{"formula": "Nb₃B₄", "sg": "Immm, orthorhombic", "xc": "DFT-PBEsol", "unit-cell volume [Å³]": 144.1, "number of formula units Z": 2, "volume per atom [Å³]": 10.29}
{"formula": "Rb₂MnSe₂", "sg": "Ibam, orthorhombic", "xc": "DFT-PBE", "conventional cell volume [Å³]": 668.6, "number of formula units Z": 4, "volume per atom [Å³]": 33.43}
{"formula": "Sc₅N₄", "sg": "C2/m, monoclinic", "xc": "DFT (r2SCAN)", "unit cell volume (18 atoms) [Å³]": 230.8}
{"formula": "Ti₄CdAlC₂", "sg": "P-6m2, hexagonal", "xc": "DFT-PBEsol", "unit-cell volume [Å³]": 112.6, "number of formula units Z": 1}
{"formula": "AgInSnS4", "sg": "I-4", "xc": "PET-OMat-S (machine-learned potential)", "unit cell volume [Å³]": 369.2, "number of atoms in the cell": 14}
{"formula": "MnZnF₄", "sg": "P2₁/c, monoclinic", "xc": "DFT (r2SCAN)", "remark": "not the ground state", "unit-cell volume [Å³]": 147.7, "number of atoms in the cell": 12, "volume per atom [Å³]": 12.31}
{"formula": "Mo₃NiPt₂", "sg": "Cmmm, orthorhombic", "xc": "DFT (r2SCAN)", "cell volume V [Å³]": 173.6, "number of atoms in the cell": 12}
{"formula": "ZnGa₂GeN₄", "sg": "I-42m, tetragonal", "xc": "PET-OMat-S (machine-learned potential)", "volume of the conventional unit cell (Z = 2) [Å³]": 187.7, "volume per atom [Å³]": 11.73}
{"formula": "BaAgInSe₃", "sg": "P2₁/m, monoclinic", "xc": "r²SCAN+rVV10", "unit cell volume [Å³]": 319.1, "number of atoms in the cell": 12}
{"formula": "W₂Mo₂NbCrC₆", "sg": "Cm, monoclinic", "xc": "PET-OMAD-S (machine-learned potential)", "unit cell volume [Å³]": 242.8, "number of atoms in the cell": 24}
{"formula": "PdCu₇", "sg": "Fm-3m, cubic", "xc": "r²SCAN+rVV10", "unit cell volume [Å³]": 377.4, "number of atoms in the cell": 32, "volume per atom [Å³]": 11.79}
{"formula": "Cu₂HgGeTe₃Se", "sg": "Cm, monoclinic", "xc": "r²SCAN+rVV10", "volume of the conventional unit cell (16 atoms) [Å³]": 428.8}